Calculated properties

Task: estimate the DFT (r2SCAN) result for EuP₅O₁₄ in P2₁/c, No. 14.
Answer: electron density of states mass 18 m_e, effective density of conduction states at 300 K 1.9e+21 per cm³, distance to the next conduction band of its spin 0.00 eV, distance to the conduction bottom of the other spin 3.80 eV, hole mass 34 m_e and hole density of states mass 7.5 m_e

Task: estimate the DFT (r2SCAN) result for PdPtAgBi in F4̄3m, No. 216.
Answer: volume 18 Å³/atom

Task: estimate the DFT (r2SCAN) result for Ba3Y2O6 in I4/mmm.
Answer: highest polar longitudinal frequency 647 cm-1

Q: What does DFT (r2SCAN) give for Sb/Zn site exchange in schafarzikite-type ZnSb₂O₄ (charge: 0) (remark: ends as another defect, in which an exchanged atom lies far from the site that it was given)?
A: The energy to exchange two nearby atoms is 2.28 eV.

Q: What does r2SCAN shifted to the HSE06 gap give for CsRb₃Bi₂O₅ in Cm, No. 8?
A: The refractive index at 589 nm (at 5° from a) is 1.83, the refractive index at 589 nm (nearly perpendicular to the ab plane) is 1.89 and the refractive index at 589 nm (along b) is 1.91.

Q: What does r2SCAN+U give for Rb₂NpI₂Br₄ in I4/mmm, No. 139?
A: The mean Bader charge (Rb) is 0.89 e, the mean Bader charge (Np) is 2.08 e, the mean Bader charge (I) is -0.62 e and the mean Bader charge (Br) is -0.65 e.

Q: What does DFT (r2SCAN) give for SrCoP in P213?
A: The nearest neighbours (Co–P) is 2.19 Å and the nearest neighbours (Sr–Co) is 2.89 Å.

Task: estimate the PBEsol+DMFT result for HfNbNi in Ima2, No. 46 (in the TaNbNi lattice).
Answer: largest lasting moment of a d shell in the paramagnet 0.144 μB, largest instantaneous moment of a d shell 1.757 μB and mass enhancement of the quasiparticles 1.107